At the HSE level, orthorhombic MnAl6 [Cmcm] shows a cell volume V (Z = 4) of 418.8 Å³ and a volume per atom of 14.96 Å³.

According to r²SCAN, hexagonal Hf6GeAs2 [P-62m] has a cell volume (9 atoms) of 172.4 Å³ and a volume per atom of 19.16 Å³.

According to SCAN, In3Sb2 [P-3m1] has a unit-cell volume of 150.9 Å³, a number of atoms in the cell of 5 and a volume per atom of 30.18 Å³.

According to HSE, MgGa2GeN4 [Pmm2] has a cell volume V (8 atoms) of 92.71 Å³.

According to HSE, tetragonal ordered Hf0.5Zr0.5Zn [P4/mmm] has a cell volume (4 atoms) of 72.97 Å³ and a volume per atom of 18.24 Å³.

At the PET-OMat-S (machine-learned potential) level, Sr4Pt2AuZn [P-6m2] shows a cell volume V (8 atoms) of 279.6 Å³ and a volume per atom of 34.95 Å³.

At the r²SCAN level, hexagonal Lu2In [P6_3/mmc] shows a unit cell volume of 155.7 Å³ and a number of atoms in the cell of 6.

According to rVV10, monoclinic ordered PdTeI1.5Br0.5 [Pm] has a cell volume of 245.6 Å³ and a number of atoms in the cell of 8.

According to TM, NbAlCo4 [F-43m] (remark: doubtful) has a cell volume of 287.3 Å³, a number of formula units Z of 4 and a volume per atom of 11.97 Å³.

At the r²SCAN level, Ca2YP2 [P-3m1] shows a unit cell volume of 149.1 Å³ and a number of atoms in the cell of 5.

According to revTPSS, FeCo2 [Immm] has a conventional cell volume (Z = 2) of 64.50 Å³.

According to PET-OMAD-S (machine-learned potential), BaSrHfNbO6 [F-43m] has a unit cell volume (Z = 4) of 546.7 Å³.

According to r²SCAN, BaCaMnO4 [I4mm] has a unit cell volume of 185.3 Å³ and a number of atoms in the cell of 14.

At the r²SCAN level, hexagonal ErCo3B2 [P6/mmm] shows a volume of the unit cell of 63.36 Å³, a number of atoms in the cell of 6 and a volume per atom of 10.56 Å³.

According to r²SCAN, hexagonal Cu2AgIn3 [P6/mmm] has a cell volume (18 atoms) of 359.3 Å³.

According to HISS, ZrAuCu4 [F-43m] has a unit cell volume (24 atoms) of 335.5 Å³.